Simulation summary

## AlRhO3 (C2/m)
DFT (r2SCAN) results
total magnetic moment per formula unit: 0.00 Bohr magnetons

## CuPt2Se4 (Fd-3m)
r²SCAN+rVV10 results
magnetic moment: 0.00 μB/formula unit

## Mg2VAlO5 (Cc)
DFT (r2SCAN) results
remark: another spin order may be lower
magnetic moment per formula unit: 2.00 μB

## Li3Be2B (R-3m)
DFT (r2SCAN) results
total magnetic moment: 0.00 μB/formula unit

## OsSn2 (Fm-3m)
DFT (r2SCAN) results
magnetic moment: 0.00 μB per formula unit

## Co3Pd (P4/mmm)
vdW-DF-cx results
remark: another spin order may be lower
total spin moment: 5.31 μB/formula unit

## CaOsO2Te (P4/mmm)
DFT (PBE) results
net moment per formula unit: 0.17 μB

## NaTi2N3 (Cmc21)
DFT (r2SCAN) results
magnetic moment: 0.00 μB per formula unit

## KAgTe (Cmme)
DFT (r2SCAN) results
magnetic moment per formula unit: 0.00 μB

## Be4Zn2As2Te3 (I-4m2)
DFT (r2SCAN) results
total spin moment: 0.00 μB/formula unit

## Mg3ZnS4 (I-42m)
r²SCANh results
total spin moment: 0.00 μB per formula unit

## Ni17CuSn4TeSe3 (P4mm)
DFT (r2SCAN) results
remark: the magnetic order is undecided
net magnetisation: 0.82 μB per formula unit

## LiMg8Ge4 (Pm-3m)
r²SCAN+rVV10 results
total magnetic moment: 0.00 μB/formula unit

## lanarkite-type Pb2O(SeO4)
DFT (r2SCAN) results
net moment: 0.00 μB/formula unit

## Fe2BiAsO6 (Cmc2_1)
PBE+U results
magnetic moment per formula unit: 0.00 μB

## CoPt6Al (P4/mmm)
DFT (r2SCAN) results
total spin moment per formula unit: 3.5 μB

## ZnPdF6 (P2_1/c)
r²SCAN+rVV10 results
total spin moment: 0.00 μB/formula unit

## 1:2 ordered perovskite Ba3MgTa2O9
DFT (r2SCAN) results
total magnetic moment: 0.00 μB/formula unit

## Pb2OsBr6 (P21/c)
r²SCAN+rVV10 results
total magnetic moment per formula unit: 0.00 Bohr magnetons

## Y3CBi (Cmmm)
DFT (r2SCAN) results
magnetic moment: 0.00 μB per formula unit

## BaScVO4 (Cmcm)
PBE+U results
magnetic moment per formula unit: 0.00 μB

## Ta4Ru5Al (P4/mmm)
DFT (r2SCAN) results
net magnetic moment: 0.68 μB per formula unit

## NbMoO5 (Amm2)
DFT (PBE) results
remark: another spin order may be lower
total spin moment: 0.65 μB/formula unit

## NbCr2C2 (R-3m)
DFT (r2SCAN) results
net magnetic moment: 0.00 μB/formula unit